{"formula": "YPt3P", "sg": "P4mm", "xc": "PET-OMat-S (machine-learned potential)", "cell volume V [Å³]": 88.50, "number of atoms in the cell": 5}
{"formula": "tetragonal ZrZn2Sb", "sg": "I-4m2", "xc": "PET-OMAD-S (machine-learned potential)", "cell volume V [Å³]": 145.4, "number of atoms in the cell": 8}